When V2Ir3Ga (space group No. 123) is calculated with PBEsol+DMFT, the Sommerfeld coefficient is 13.878 mJ/(mol K²). When MnOsSi4 (space group P4/mmm) is calculated with PBEsol+DMFT, the Sommerfeld coefficient is 6.624 mJ/(mol K²). We ran PBEsol+DMFT on VNb2W3 (space group No. 123) and found that its Sommerfeld coefficient is 10.608 mJ/(mol K²). We ran PBEsol+DMFT on a (101)-oriented surface of Ba2Cu3BiO6 (space group No. 123) (3.7 Å thick layer) (remark: doubtful: the run may have ended in a false, metastable or unconverged electronic or spin state) and found that its Sommerfeld coefficient is 68.48 mJ/(mol K²). When the (110) surface of Ta2WMn (space group Fm-3m) (6.6 Å film) is calculated with PBEsol+DMFT, the Sommerfeld coefficient is 24.044 mJ/(mol K²). When TiCoGe (space group No. 189) is calculated with PBEsol+DMFT, the Sommerfeld coefficient is 8.523 mJ/(mol K²). We ran PBEsol+DMFT on TiAs (space group No. 187) (-3% biaxial strain in (0001), no Poisson relaxation) and found that its Sommerfeld coefficient is 9.682 mJ/(mol K²). We ran PBEsol+DMFT on LaNbP2 (space group No. 166) (cell parameters taken from LaHfP2) and found that its Sommerfeld coefficient is 4.496 mJ/(mol K²).